First-principles data

monoclinic BaZnGaF7 (space group P2_1/c) / DFT-r2SCAN / B/G ratio: 2.47 / longitudinal wave speed cL: 4.49 km/s / transverse sound velocity: 2.30 km/s / vm: 2.58 km/s / characteristic Debye temperature Θ: 326 K / minimum phonon thermal conductivity: 0.91 W/m·K
tetragonal Ag3SiS4 (space group I-42m) / DFT-r2SCAN / Ag 4d electron count per atom (filled states): 9.8 / normalized first moment of the occupied Ag 4d projected density of states about EF: -3.32 eV / Si 3p electron count per atom (filled states): 2.2 / S 3p electron count per atom (filled states): 4.8 / normalized first moment of the occupied S 3p projected density of states about EF: -3.13 eV
cubic KPbTa2O6 (space group Fm-3m) / DFT-PBEsol / electronic DOS in a window of about ±0.2 eV centered on the Fermi energy: 0.247 states/eV per atom
tetragonal ordered AlSb0.5P0.5 (space group P-4m2), for T = 600 K / r2SCAN+rVV10 / lattice thermal conductivity: 18 W/m·K / lattice thermal conductivity without isotope scattering: 18 W/m·K / polycrystalline lattice thermal conductivity (100 nm grain size): 9.2 W/m·K / phonon thermal diffusivity Dph: 11 mm²/s / constant-volume heat capacity: 1.63 MJ/(m³ K) / heat-capacity-weighted phonon–phonon linewidth in per cent of frequency: 0.94
monoclinic C20O2I2F8 (space group P2_1/c) / r2SCAN+rVV10 / absolute value of eQV_zz/h at the iodine nucleus: 2028 MHz / highest nuclear quadrupole resonance frequency of iodine: 600 MHz
NaLiY2F8 (space group Cmcm), holes / r2SCAN with spin–orbit coupling (remark: The holes are so heavy that they may hop rather than move in bands, which the calculation assumes) / thermopower at room temperature for a doping level of 1e+18 cm⁻³: 741 μV/K / thermopower at room temperature for a doping level of 1e+19 cm⁻³: 543 μV/K / thermopower at room temperature for a doping level of 1e+20 cm⁻³: 348 μV/K / thermopower at room temperature for a doping level of 1e+21 cm⁻³: 170 μV/K
YNi2Au3 (space group Cm) / DFT-r2SCAN / density: 13.36 g/cm³ / energy relative to competing phases: 31 meV/atom / cohesive energy per atom: 4.42 eV atom⁻¹ / Fermi-level density of states: 0.31 per eV per atom
tetragonal Mg2Ni2RhZn5 (space group P4/mbm) / DFT-r2SCAN / average Bader volume of Mg: 5.9 Å3 / average Bader volume of Ni: 16.2 Å3 / average Bader volume of Rh: 20.4 Å3 / average Bader volume of Zn: 15.3 Å3